DFT results

Compound  Symmetry  System  experimental value  Method  Result
CaZn(CO3)2  R-3  -  -  r2SCAN + spin-orbit coupling  valence spin splitting 0.00 meV; valence spin splitting coefficient α 0.00 eV Å; conduction spin splitting 0.00 meV; conduction spin splitting coefficient α 0.00 eV Å
Cd4TeS3  R3m  -  -  r2SCAN+rVV10  states at Fermi level with spin-orbit coupling 0.003 per eV per atom
2H-WSe2  -  -  bulk modulus 72 GPa  r2SCAN+rVV10  bulk modulus 52 GPa
C6H4CuN6O2  P21/m  -  -  r2SCAN+rVV10  mean phonon frequency (Cu) 204 cm-1; mean phonon frequency (C) 891 cm-1; mean phonon frequency (O) 497 cm-1; mean phonon frequency (N) 720 cm-1; mean phonon frequency (H) 1677 cm-1
Ca3LaMg8  R3m  -  -  DFT (r2SCAN)  absorption of a small sphere in water (400 to 700 nm) 31 μm²/μm³; absorption of a small sphere in water (700 to 1350 nm) 3.1 μm²/μm³
Mg2NbNi9  P4/mmm  -  -  DFT (r2SCAN)  magnetisation 0.18 T; spin polarisation at Fermi level -62 %
SrPbTeO6  P312  neutral Sr interstitial, 27-atom cell, from the pure elements  -  DFT (PBEsol)  defect formation energy -3.34 eV
AlBNP  Pmc2_1  biaxial ε_∥ = +1%, (001) plane  -  PET-OMat-S (machine-learned potential)  energy relative to the unstrained cell 2.350 meV/atom; mean in-plane stress, positive in tension 3.144 GPa
LaPdAu2  Cmcm  -  -  DFT (r2SCAN)  mean Bader basin volume (La) 20.7 Å³; mean Bader basin volume (Pd) 18.2 Å³; mean Bader basin volume (Au) 23.2 Å³
RbNbCl6  C2/c  -  -  r2SCAN+rVV10  electrons per atom (filled shells, Rb 4p) 6.0; band centre from the valence band top (filled shells, Rb 4p) -8.52 eV; electrons per atom (filled shells, Nb 4d) 3.4; electrons per atom (filled shells, Cl 3p) 5.4; band centre from the valence band top (filled shells, Cl 3p) -1.49 eV
garnet-type Na3Li3Fe2F12  -  at T = 300 K  -  r2SCAN+U  frequency below which heat is carried in 100 nm grains (50%) 47 cm-1; frequency below which heat is carried in 100 nm grains (90%) 394 cm-1
MgZnTe2  I-42d  -  -  r2SCAN+rVV10  mean phonon frequency (Mg) 232 cm-1; mean phonon frequency (Zn) 135 cm-1; mean phonon frequency (Te) 105 cm-1